First-principles data

At the r²SCAN level, MgFeGe2 in Cmcm shows an energy above hull of 155 meV/atom, a cohesive energy of 3.54 eV/atom, a states at Fermi level of 0.31 per eV per atom, an unenhanced Sommerfeld coefficient of 2.96 mJ/(mol K²) and a density of 6.00 g/cm³.

According to r²SCAN, MgCo4Sn6 in I-42m has an energy above hull of 52 meV/atom, a cohesive energy of 3.64 eV/atom, a states at Fermi level of 0.42 per eV per atom, an unenhanced Sommerfeld coefficient of 10.8 mJ/(mol K²), a density of 7.99 g/cm³ and a formation energy with spin-orbit coupling of 0.018 eV/atom.

At the r²SCAN level, Cu2ScO4 in C2/c, no. 15 shows an isochoric heat capacity (50 K) of 11.9 J/(mol K), an isochoric heat capacity (100 K) of 46.2 J/(mol K), an isochoric heat capacity (200 K) of 102.2 J/(mol K), an isochoric heat capacity (298 K) of 132.3 J/(mol K), an isochoric heat capacity (600 K) of 161.7 J/(mol K) and an isochoric heat capacity (1000 K) of 170.1 J/(mol K).

At the r²SCAN level, V3Cr2Al2 in R-3m shows an energy above hull of 53 meV/atom, a cohesive energy of 4.20 eV/atom, a states at Fermi level of 0.60 per eV per atom, an unenhanced Sommerfeld coefficient of 9.94 mJ/(mol K²) and a density of 5.37 g/cm³.

At the a learned potential, harmonic, at constant volume, without any electrons' part, on a structure that the potential relaxed and DFT didn't level, Ti3Ru3AsP2 in P-62m shows a harmonic heat capacity at 298 K by a learned potential of 200.7 J/(mol K).

According to r²SCAN, Lu6RuO12 in R-3 has a vibrational entropy (50 K) of 36 J/(mol K), a vibrational entropy (100 K) of 120 J/(mol K), a vibrational entropy (200 K) of 285 J/(mol K), a vibrational entropy (298 K) of 424 J/(mol K), a vibrational entropy (600 K) of 716 J/(mol K) and a vibrational entropy (1000 K) of 950 J/(mol K).

According to PBEsol+DMFT, Ni2Co4PdPt in Pm has an electronic heat capacity coefficient γ of 115.60 mJ/(mol K²).

According to r²SCAN, BaPdPtSn2 in I-4m2, no. 119 has an energy above hull of 68 meV/atom, a cohesive energy of 4.43 eV/atom, a states at Fermi level of 0.58 per eV per atom, an unenhanced Sommerfeld coefficient of 6.85 mJ/(mol K²), a density of 8.84 g/cm³ and a formation energy with spin-orbit coupling of -0.743 eV/atom.

According to PBEsol+DMFT, CsNa3La2Ru2O12 in P-4m2, no. 115 has an electronic heat capacity coefficient γ of 44.88 mJ/(mol K²).

At the PBEsol+DMFT level, WVSTe3 in P3m1, no. 156 shows an electronic heat capacity coefficient γ of 23.448 mJ/(mol K²).

According to r²SCAN, NiIr2S4 in Fd-3m, no. 227 has an energy above hull of 18 meV/atom, a cohesive energy of 4.87 eV/atom, a states at Fermi level of 0.44 per eV per atom, an unenhanced Sommerfeld coefficient of 7.21 mJ/(mol K²), a density of 8.14 g/cm³ and a formation energy with spin-orbit coupling of -0.484 eV/atom.

At the r²SCAN level, V6W5Mn in Immm, no. 71 shows an energy above hull of 37 meV/atom, a cohesive energy of 5.99 eV/atom, a states at Fermi level of 0.60 per eV per atom, an unenhanced Sommerfeld coefficient of 16.9 mJ/(mol K²), a density of 12.48 g/cm³ and a formation energy with spin-orbit coupling of -0.060 eV/atom.